Fe₃Ni₁₂Pd in P4/mmm, No. 123 by r2SCAN+SOC → orbital moment μ_L of Pd for spins parallel to the c axis 0.028 μB, Pd orbital magnetic moment (spin quantization axis along a) 0.019 μB
Ba₂RhPd₃Sn₄ in P4̄m2, No. 115 by DFT-r2SCAN → colour parameter L* 81, color coordinate a* -2, b* 16, C*_ab 17
Y₃NS₂ in Immm, No. 71 by DFT-r2SCAN → interband part of Im ε(ω) at a photon energy of 0.5 eV 16, interband part of Im ε(ω) at a photon energy of 0.75 eV 5.2, interband part of Im ε(ω) at a photon energy of 1 eV 3.8, interband part of Im ε(ω) at a photon energy of 1.25 eV 8.0, interband part of Im ε(ω) at a photon energy of 1.5 eV 4.1, interband part of Im ε(ω) at a photon energy of 2 eV 2.6
Li₂BaCd₂Ge₂ in R3̄m, No. 166, mobile electrons by HSE06+SOC → largest ratio of power factor to scattering time at 900 K 5.5 ×10¹⁰ W/(m K² s)
CaMg₃Te₄ in Pm3̄m, No. 221 by DFT (LDA) → bulk modulus 50 GPa
scheelite-type CaMoO4 in I41/a by MACE-MPA-0 (machine-learned potential) → lowest optical phonon frequency at Γ (imaginary shown as negative) 105.1 cm-1
Y2SiAt2 in R-3m by r2SCAN+rVV10 → E(VB) − E(VB−1) 0.00 eV
SrYAgSe₂S in Cmcm, No. 63, positive charge carriers (holes) by HSE06+SOC → Seebeck coefficient S at T = 300 K and doping concentration 1e+18 cm⁻³ 475 uV/K, Seebeck coefficient S at T = 300 K and doping concentration 1e+19 cm⁻³ 285 uV/K, Seebeck coefficient S at T = 300 K and doping concentration 1e+20 cm⁻³ 131 uV/K, Seebeck coefficient S at T = 300 K and doping concentration 1e+21 cm⁻³ 45 uV/K